First-principles data

compound  space group  system  functional  remark  result
hexagonal ordered Mo0.5W0.5N  No. 187  (2+2) SL  r2SCAN  -  mass density 12.52 g/cm³; nearest-neighbor distance averaged over all atoms 2.164 angstrom; cell parameter a 2.865 angstrom; c-axis lattice parameter 11.49 angstrom; average bond length from W to its 6 closest atoms 2.171 angstrom; average bond length from Mo to its 6 closest atoms 2.211 angstrom
trigonal Cs6OSe2  No. 164  -  r²SCAN+D3(BJ)  -  calculated direct gap Eg,dir 2.333 eV
AgGaSi2As4  I-4  -  r2SCAN  -  mean atomic volume 22.3 Å^3/atom
monoclinic GePN3  No. 4  (100) surface plane  r2SCAN  -  surface energy 1.36 J/m²
Pt4ZnGa4Si3  P-43m  -  r2SCAN  -  mass density 10.03 g/cm³; signed distance to the hull of all other phases (positive above) 26 meV per atom; atomisation energy per atom 4.66 eV/atom; electronic density of states at the Fermi level N(EF) 0.36 per eV per atom
tetragonal RaCuAmO2(BO3)  No. 100  -  r²SCAN+U  -  calculated bandgap energy 0.24 eV
rhombohedral SrGa2SnO6 (strontium gallium tin oxide)  No. 148  -  r2SCAN  -  Pugh's ratio B/G 2.04; speed of longitudinal sound waves 5.97 km s⁻¹; vt 3.25 km s⁻¹; average sound speed v_avg 3.63 km s⁻¹; T_Debye 449 K; κ_min 1.2 W/mK
zirconium nitride (100) [Fm-3m]/zinc oxide (10-10) [P63mc]  -  -  r²SCAN+rVV10  -  shortest interatomic distance across the interface 2.04 angstrom; interfacial dipole shift -2.29 eV
monoclinic Rb2Hg2PdBr4Cl4  No. 12  -  r²SCAN+rVV10  -  Cl NQCC (absolute value) 31.8 MHz; highest zero-field quadrupole resonance frequency of the Cl nuclei 16.1 MHz
tetragonal Cs2CeI2Br4  No. 139  -  r²SCAN+rVV10 shifted to the HSE06 gap  -  calculated optical absorption onset relative to Eg 0.32 eV; optical absorption edge at 10 μm⁻¹ (direct transitions only) 2.94 eV; direct optical absorption coefficient α at λ = 589 nm 0.00 per μm; maximum theoretical PV efficiency for a 0.5-micrometer-thick absorber (direct absorption only) 12.2 %
monoclinic Na23Nb8O32 (sodium niobium oxide)  No. 8  -  r2SCAN  the magnetic order is undecided  net spin moment 0.02 μB per atom
hexagonal Nb4InC2Bi  No. 187  -  PBEsol  -  formation enthalpy -0.40 eV/atom
monoclinic K2USnSe4 (potassium uranium tin selenide)  No. 10  -  r²SCAN+rVV10  -  hull distance 6 meV per atom; atomisation energy per atom 4.08 eV/atom; mass density 5.21 g/cm³; E_form (SOC) -1.315 eV/atom
tetragonal intermetallic ZrGa  No. 141  -  r2SCAN  -  electron–phonon mass-enhancement parameter λ 0.26; proportion of the total e-ph coupling strength λ carried by the three lowest-lying branches 27 %; critical temperature for superconductivity 0.00 K; Tc (anisotropic) 0.00 K; γ (with electron-phonon mass enhancement) 2.7 mJ/(K² mol of formula units); spin-summed density of states at the Fermi energy 0.46 per eV per atom
cubic Hf6Al6N (hafnium aluminum nitride)  No. 227  -  r2SCAN  -  volume-normalised absorption cross-section of a small spherical particle in water over 400–700 nm 12 μm²/μm³; volume-normalised absorption cross-section of a small spherical particle in water over 700–1350 nm 5.1 μm²/μm³
hexagonal BaZnSi (barium zinc silicide)  No. 194  -  HISS  -  min. optical phonon freq. at Γ (imag. as negative) 68.46 cm^-1
silver sulfate (011) [Fddd]/VFeSb(110) [F-43m]  -  -  r²SCAN+rVV10  -  separation work 1.72 J/m²; shortest interatomic distance across the interface 1.98 angstrom; interfacial dipole shift -0.268 eV
tungsten disilicide (001) [I4/mmm]/PaAs2(001) [P4/nmm]  -  -  r²SCAN+rVV10  -  separation work 1.90 J/m²; shortest interatomic distance across the interface 2.39 angstrom; V_CPD 0.01 eV
CsOsBr6  R-3m  -  rVV10+SOC  -  net spin moment 0.34 μB per atom
MgAl2HfO6  R3  -  SCAN+rVV10  doubtful: it includes the strain energy of another functional's geometry  formation enthalpy -3.48 eV/atom
tetragonal NH4CsI2  No. 141  -  r²SCAN+rVV10  -  EFG Vzz (Cs) 3.05 ×10²¹ V/m²; EFG asymmetry (Cs) 0.00; Cs NQCC (absolute value) 0.253 MHz; highest zero-field quadrupole resonance frequency of the Cs nuclei 0.054 MHz; EFG Vzz (N) -0.29 ×10²¹ V/m²; EFG asymmetry (N) 0.00
monoclinic intermetallic Ba8SrPd4  No. 12  -  r2SCAN  -  magnetization 0.010 T; P(EF) -13 %
monoclinic Cs2BaPaSe4 (cesium barium protactinium selenide)  No. 10  -  r²SCAN+rVV10 shifted to the HSE06 gap  -  589 nm refractive index for polarization 36° off the c-axis 2.13; n (E ∥ b, λ = 589 nm) 2.21; n (λ = 589 nm, E at 19° to a) 2.26
monoclinic Zn3TeSe2  No. 9  -  r²SCAN+rVV10  -  C11 107 GPa; C12 43.2 GPa; C13 35.7 GPa; C22 106 GPa; C23 36.0 GPa; C33 113 GPa
orthorhombic ordered Ga0.5Al0.5P0.5As0.5  No. 25  external pressure of 6 GPa  PBEsol  without LO-TO splitting  highest Γ-point phonon frequency 463 cm^-1
orthorhombic RbLuZnSe3 (rubidium lutetium zinc selenide)  No. 63  -  r²SCAN+rVV10 shifted to the HSE06 gap  -  static index of refraction (electronic only) 2.31; high-frequency dielectric constant 5.33; n(589 nm) 2.43; static electronic birefringence 0.124; birefringence value (Δn) at λ = 589 nm 0.153; Abbe no. 14
monoclinic HfCl4 (hafnium chloride)  No. 13  at a temperature of 300 K  r²SCAN+rVV10  -  median velocity of phonons carrying heat along the worst-conducting direction 1.0 km s⁻¹; median τ of heat-carrying phonons along the direction of lowest κ 9.5 ps
L12-ordered Cu3Ag  -  -  r2SCAN  -  ε′(633 nm) -10; ε″(633 nm) 5.8
monoclinic Mg3TeSe2  No. 9  electrons as charge carriers  HSE06+SOC  -  maximum S²σ/τ at 300 K for abs(S) ≥ 100 μV/K 1.8 ×10¹⁰ W/(m K² s); maximum S²σ/τ at 600 K for abs(S) ≥ 100 μV/K 5.1 ×10¹⁰ W/(m K² s); maximum S²σ/τ at 900 K for abs(S) ≥ 100 μV/K 25 ×10¹⁰ W/(m K² s)
Sr2Ni5Ge4  C2/m  -  r2SCAN  -  ε′(633 nm) -3.2; ε″(633 nm) 14
rhombohedral Eu3SnI8 (europium tin iodide)  No. 166  -  r²SCAN+rVV10  -  average electron effective mass 0.45 m0
monoclinic MgCd3Zn2Se6 (magnesium cadmium zinc selenide)  No. 8  biaxial ε∥ = -1%, (001) plane  r2SCAN  -  hole effective mass (harmonic mean over directions) 0.366 m0; energy relative to the unstrained structure 1.302 meV per atom; average in-plane stress (σxx + σyy)/2 (tensile > 0) -0.712 GPa